According to r2SCAN, NaGe₂BO₆ (space group C2/c, monoclinic) has a ΔE_hull of 38 meV atom⁻¹, an energy of cohesion of 5.25 eV per atom and a mass density of 3.78 g/cm3.
According to r2SCAN, SrCuUS₄ (space group P2₁/m, monoclinic) has a ΔE_hull of 34 meV atom⁻¹, an energy of cohesion of 4.84 eV per atom, a mass density of 5.69 g/cm3 and an energy of formation including the spin-orbit interaction of -1.558 eV per atom.
According to r2SCAN, Y₃TcO₇ (space group C222₁, orthorhombic) has a ΔE_hull of 12 meV atom⁻¹, an energy of cohesion of 6.69 eV per atom and a mass density of 5.48 g/cm3.
At the r²SCAN+rVV10 level, USCl₃ (space group Imma, orthorhombic) shows a ΔE_hull of 143 meV atom⁻¹, an energy of cohesion of 4.40 eV per atom, a mass density of 4.39 g/cm3 and an energy of formation including the spin-orbit interaction of -1.814 eV per atom.
At the r²SCAN+rVV10 level, Ba2VS4 (space group P21/m) shows a ΔE_hull of 17 meV atom⁻¹, an energy of cohesion of 5.00 eV per atom and a mass density of 3.99 g/cm3.
According to r2SCAN, Lu3Au3Sb4 (space group I-43d) has a ΔE_hull of 0.0 meV atom⁻¹, an energy of cohesion of 4.13 eV per atom, a mass density of 11.34 g/cm3 and an energy of formation including the spin-orbit interaction of -0.807 eV per atom.
According to r2SCAN, Li5PuO6 (space group C2/m) has a ΔE_hull of 0.0 meV atom⁻¹, an energy of cohesion of 4.71 eV per atom, a mass density of 5.53 g/cm3 and an energy of formation including the spin-orbit interaction of -2.415 eV per atom.
According to r2SCAN, ScRuIn (space group I4mm) has a ΔE_hull of 0.0 meV atom⁻¹, an energy of cohesion of 4.75 eV per atom and a mass density of 7.99 g/cm3.
As measured, Tl2SiSe3 (P-1) has a density of 6.49 g/cm³ (triclinic, X-ray density). According to r²SCAN+rVV10, Tl₂SiSe₃ (space group P1̄, triclinic) has a ΔE_hull of 0.0 meV atom⁻¹, an energy of cohesion of 3.49 eV per atom, a mass density of 6.53 g/cm3 and an energy of formation including the spin-orbit interaction of -0.500 eV per atom.
At the r2SCAN level, Pb₂OSe (space group Pnma, orthorhombic) shows a ΔE_hull of 119 meV atom⁻¹, an energy of cohesion of 3.59 eV per atom, a mass density of 8.34 g/cm3 and an energy of formation including the spin-orbit interaction of -0.731 eV per atom.
According to r²SCAN+rVV10, Cs₃La₂TbSe₆ (space group C2/m, monoclinic) (remark: 4f levels left out) has a ΔE_hull of 6 meV atom⁻¹ and a mass density of 5.25 g/cm3.
According to r2SCAN, NaBrF2 (space group P63/mmc) has a ΔE_hull of 39 meV atom⁻¹, an energy of cohesion of 2.82 eV per atom and a mass density of 3.23 g/cm3.
According to r2SCAN, ScSbO4 (space group I41md) has a ΔE_hull of 23 meV atom⁻¹, an energy of cohesion of 5.52 eV per atom, a mass density of 5.39 g/cm3 and an energy of formation including the spin-orbit interaction of -2.526 eV per atom.
At the r2SCAN level, TlAlGeO₄ (space group P31c, trigonal) shows a ΔE_hull of 5 meV atom⁻¹, an energy of cohesion of 5.14 eV per atom, a mass density of 5.50 g/cm3 and an energy of formation including the spin-orbit interaction of -2.125 eV per atom.
According to r2SCAN, Rb₂Zn(SeO₃)₂ (space group R3̄m, rhombohedral) has a ΔE_hull of 0.0 meV atom⁻¹, an energy of cohesion of 3.71 eV per atom and a mass density of 4.67 g/cm3.
According to r²SCAN+U, AlCr₂VO₆ (space group R3, rhombohedral) has a ΔE_hull of 17 meV atom⁻¹ and a mass density of 4.84 g/cm3.